DFT results

r2SCAN+rVV10 run on Rb2Cu2ZrTe4 in C222 finished: electrons per atom (filled shells, Rb 4p) = 6.0, band centre from the valence band top (filled shells, Rb 4p) = -11.65 eV, electrons per atom (filled shells, Cu 3d) = 9.8, band centre from the valence band top (filled shells, Cu 3d) = -2.14 eV, electrons per atom (filled shells, Zr 4d) = 3.1, band centre from the valence band top (filled shells, Zr 4d) = -2.27 eV
r²SCAN run on Rh3CaSi7 in R-3c, rhombohedral finished: mean Bader basin volume (Ca) = 11.8 Å³, mean Bader basin volume (Rh) = 19.0 Å³, mean Bader basin volume (Si) = 13.8 Å³
r2SCAN with spin–orbit coupling run on ScOF in P21/c, electrons (remark: The electrons are so heavy that they may hop rather than move in bands, which the calculation assumes) finished: Seebeck coefficient at 300 K (doping 1e+18 per cm³) = -784 μV/K, Seebeck coefficient at 300 K (doping 1e+19 per cm³) = -586 μV/K, Seebeck coefficient at 300 K (doping 1e+20 per cm³) = -388 μV/K, Seebeck coefficient at 300 K (doping 1e+21 per cm³) = -192 μV/K
r2SCAN+SOC run on PbAuAs in P3m1, trigonal finished: density of states within about 0.2 eV of the Fermi level = 0.184 states/eV per atom